{"compound": "RbNH₂SO₃", "space_group": "Pbca", "method": "DFT-r2SCAN", "average on-site harmonic force constant for rubidium [N/m]": 35, "average on-site harmonic force constant for nitrogen [N/m]": 698, "average on-site harmonic force constant for hydrogen [N/m]": 260, "average on-site harmonic force constant for sulfur [N/m]": 1228, "average on-site harmonic force constant for oxygen [N/m]": 367}
{"compound": "PtGe₂Te₂S₂", "space_group": "C2/m", "method": "r2SCAN+rVV10", "average on-site harmonic force constant for platinum [N/m]": 252, "average on-site harmonic force constant for germanium [N/m]": 164, "average on-site harmonic force constant for tellurium [N/m]": 154, "average on-site harmonic force constant for sulfur [N/m]": 100}
{"compound": "calcium zinc cobalt oxide (Ca₃ZnCoO₆)", "space_group": "C2/c", "method": "r2SCAN+U", "average on-site harmonic force constant for calcium [N/m]": 131, "average on-site harmonic force constant for zinc [N/m]": 132, "average on-site harmonic force constant for cobalt [N/m]": 548, "average on-site harmonic force constant for oxygen [N/m]": 172}
{"compound": "barium zinc antimonide (Ba₂ZnSb₂)", "space_group": "Ibam", "method": "r2SCAN+rVV10", "average on-site harmonic force constant for barium [N/m]": 55, "average on-site harmonic force constant for zinc [N/m]": 70, "average on-site harmonic force constant for antimony [N/m]": 74}
{"compound": "BaI₂·2H₂O", "space_group": "C2/c", "method": "DFT-r2SCAN", "average on-site harmonic force constant for barium [N/m]": 59, "average on-site harmonic force constant for oxygen [N/m]": 549, "average on-site harmonic force constant for hydrogen [N/m]": 266, "average on-site harmonic force constant for iodine [N/m]": 35}
{"compound": "cadmium platinum oxide (CdPt₃O₆)", "space_group": "Cmmm", "method": "DFT-r2SCAN", "average on-site harmonic force constant for cadmium [N/m]": 144, "average on-site harmonic force constant for platinum [N/m]": 567, "average on-site harmonic force constant for oxygen [N/m]": 274}
{"compound": "GdOBr (gadolinium oxide bromide)", "space_group": "P4/nmm", "method": "r2SCAN+rVV10", "average on-site harmonic force constant for gadolinium [N/m]": 212, "average on-site harmonic force constant for oxygen [N/m]": 190, "average on-site harmonic force constant for bromine [N/m]": 53}
{"compound": "titanium iron antimonide (Ti₂Fe₃Sb₂)", "space_group": "R3m", "method": "DFT-r2SCAN", "average on-site harmonic force constant for titanium [N/m]": 145, "average on-site harmonic force constant for iron [N/m]": 166, "average on-site harmonic force constant for antimony [N/m]": 205}
{"compound": "La2PN", "space_group": "P2/c", "method": "DFT-r2SCAN", "average on-site harmonic force constant for lanthanum [N/m]": 139, "average on-site harmonic force constant for phosphorus [N/m]": 99, "average on-site harmonic force constant for nitrogen [N/m]": 94}
{"compound": "CdC₂H₃PO₃·H₂O", "space_group": "Pmn2₁", "method": "r2SCAN+rVV10", "average on-site harmonic force constant for cadmium [N/m]": 147, "average on-site harmonic force constant for hydrogen [N/m]": 242, "average on-site harmonic force constant for carbon [N/m]": 776, "average on-site harmonic force constant for phosphorus [N/m]": 925, "average on-site harmonic force constant for oxygen [N/m]": 382}
{"compound": "barium calcium germanide (BaCa₃Ge₂)", "space_group": "Pmc2₁", "method": "DFT-r2SCAN", "average on-site harmonic force constant for barium [N/m]": 55, "average on-site harmonic force constant for calcium [N/m]": 59, "average on-site harmonic force constant for germanium [N/m]": 63}
{"compound": "olivine dilithium tetrachlorozincate", "method": "DFT-r2SCAN", "average on-site harmonic force constant for lithium [N/m]": 22, "average on-site harmonic force constant for zinc [N/m]": 131, "average on-site harmonic force constant for chlorine [N/m]": 70}
{"compound": "EuHBr (europium hydride bromide)", "space_group": "P4/nmm", "method": "DFT-r2SCAN", "average on-site harmonic force constant for europium [N/m]": 80, "average on-site harmonic force constant for hydrogen [N/m]": 44, "average on-site harmonic force constant for bromine [N/m]": 53}
{"compound": "Ga₂Se₂S", "space_group": "Cc", "method": "DFT-r2SCAN", "average on-site harmonic force constant for gallium [N/m]": 162, "average on-site harmonic force constant for selenium [N/m]": 134, "average on-site harmonic force constant for sulfur [N/m]": 142}
{"compound": "Al₅P₃S₃", "space_group": "Pmm2", "method": "DFT-r2SCAN", "average on-site harmonic force constant for aluminum [N/m]": 191, "average on-site harmonic force constant for phosphorus [N/m]": 209, "average on-site harmonic force constant for sulfur [N/m]": 151}
{"compound": "BaSc2S4", "space_group": "Pnma", "method": "DFT-r2SCAN", "average on-site harmonic force constant for barium [N/m]": 87, "average on-site harmonic force constant for scandium [N/m]": 123, "average on-site harmonic force constant for sulfur [N/m]": 105}
{"compound": "LiNdSn intermetallic", "space_group": "P6₃mc", "method": "DFT-r2SCAN", "average on-site harmonic force constant for lithium [N/m]": 46, "average on-site harmonic force constant for neodymium [N/m]": 80, "average on-site harmonic force constant for tin [N/m]": 82}
{"compound": "Fe₃(BO₃)F₃", "space_group": "P6₃/m", "method": "r2SCAN+U", "average on-site harmonic force constant for iron [N/m]": 177, "average on-site harmonic force constant for boron [N/m]": 592, "average on-site harmonic force constant for oxygen [N/m]": 304, "average on-site harmonic force constant for fluorine [N/m]": 112}
{"compound": "Cu₂Si₂AsP₃", "space_group": "C2", "method": "DFT-r2SCAN", "average on-site harmonic force constant for copper [N/m]": 121, "average on-site harmonic force constant for silicon [N/m]": 202, "average on-site harmonic force constant for arsenic [N/m]": 163, "average on-site harmonic force constant for phosphorus [N/m]": 186}
{"compound": "CuAlBr₄ (cuprous aluminum tetrabromide)", "space_group": "P4̄2c", "method": "r2SCAN+rVV10", "average on-site harmonic force constant for copper [N/m]": 48, "average on-site harmonic force constant for aluminum [N/m]": 204, "average on-site harmonic force constant for bromine [N/m]": 90}
{"compound": "Mn₂CoAl intermetallic", "space_group": "F4̄3m", "method": "DFT-r2SCAN", "average on-site harmonic force constant for manganese [N/m]": 169, "average on-site harmonic force constant for cobalt [N/m]": 164, "average on-site harmonic force constant for aluminum [N/m]": 156}
{"compound": "Tb2Ti2O7", "space_group": "Fd-3m", "method": "DFT-r2SCAN", "average on-site harmonic force constant for terbium [N/m]": 203, "average on-site harmonic force constant for titanium [N/m]": 283, "average on-site harmonic force constant for oxygen [N/m]": 196}
{"compound": "HgInAsSe", "space_group": "R3m", "method": "r2SCAN+rVV10", "average on-site harmonic force constant for mercury [N/m]": 67, "average on-site harmonic force constant for indium [N/m]": 132, "average on-site harmonic force constant for arsenic [N/m]": 156, "average on-site harmonic force constant for selenium [N/m]": 105}
{"compound": "Co₂P₂O₇ (cobalt(II) pyrophosphate)", "space_group": "P2₁/c", "method": "r2SCAN+U", "average on-site harmonic force constant for cobalt [N/m]": 157, "average on-site harmonic force constant for phosphorus [N/m]": 1004, "average on-site harmonic force constant for oxygen [N/m]": 366}